DFT results

With r2SCAN meta-GGA, we obtain for Ca3Pd4Sb4 in Immm a reflectance dip wavelength of 530 nm and a reflectivity at the bottom of the spectral dip of 33 %.

Calculations on Sc2NiGa8 in P4/mmm with r2SCAN meta-GGA yield a reflectance dip wavelength of 740 nm and a reflectivity at the bottom of the spectral dip of 60 %.

With r2SCAN meta-GGA, we obtain for Hf3Ni2PtZn3 in P-62m a reflectance dip wavelength of 690 nm and a reflectivity at the bottom of the spectral dip of 37 %.

With r2SCAN meta-GGA, we obtain for RhPdAl2 in P4/mmm a reflectance dip wavelength of 420 nm and a reflectivity at the bottom of the spectral dip of 29 %.

With r2SCAN+rVV10, we obtain for CaBi2Cu2O4Te2 in I4/mmm a reflectance dip wavelength of 600 nm and a reflectivity at the bottom of the spectral dip of 7 %.

With r2SCAN meta-GGA, we obtain for CaY3Pt4 in Pm a reflectance dip wavelength of 530 nm and a reflectivity at the bottom of the spectral dip of 43 %.

Calculations on Y3RhAg2In3 in P-62m with r2SCAN meta-GGA yield a reflectance dip wavelength of 420 nm and a reflectivity at the bottom of the spectral dip of 36 %.